At the a learned potential, quasi-harmonic to first order, at constant pressure, without any electrons' part, on a structure that the potential relaxed and DFT didn't level, rock-salt TiC shows a MLIP-predicted specific heat at constant pressure at 300 K of 33.8 J/(mol K). Experiment gives it a heat capacity of 33.8 J/(mol K) (NaCl type).
According to PBEsol+DMFT, the (010) WRh$_2$Co surface (space group Ama2) (d$_{slab}$ = 9.2 Å) has an electronic specific heat coefficient C$_{el}$/T of 18.264 mJ/(mol K²).
At the r²SCAN level, ScPdAs (space group P6$_3$mc) shows an energy above the hull (EAH) of 77 meV per atom, an energy of cohesion of 4.80 eV/atom, a density of states at the Fermi level of 0.03 per eV per atom, a Sommerfeld constant without mass enhancement of 0.21 mJ/(mol K²) and a density ρ of 7.07 g/cm³.
At the r²SCAN level, CeCoSiH (space group P4/nmm) shows an energy above the hull (EAH) of 0.0 meV per atom, an energy of cohesion of 4.61 eV/atom, a density of states at the Fermi level of 0.62 per eV per atom, a Sommerfeld constant without mass enhancement of 5.84 mJ/(mol K²) and a density ρ of 6.47 g/cm³.
At the r2SCAN+rVV10 level, BaSe$_2$ (space group C2/c) shows a phonon entropy S$_{ph}$(50 K) of 25.5 J/(mol K), a phonon entropy S$_{ph}$(100 K) of 60.6 J/(mol K), a phonon entropy S$_{ph}$(200 K) of 106.5 J/(mol K), a phonon entropy S$_{ph}$(298 K) of 135.3 J/(mol K), a phonon entropy S$_{ph}$(600 K) of 186.9 J/(mol K) and a phonon entropy S$_{ph}$(1000 K) of 225.0 J/(mol K).
According to PBEsol+DMFT, Nb4Sn3 (space group I4/mmm) has an electronic specific heat coefficient C$_{el}$/T of 17.542 mJ/(mol K²).
According to PBEsol+DMFT, IrNi4 (space group Immm) has an electronic specific heat coefficient C$_{el}$/T of 34.195 mJ/(mol K²).
According to PBEsol+DMFT, NbSnPtS6 (space group P3m1) has an electronic specific heat coefficient C$_{el}$/T of 7.524 mJ/(mol K²).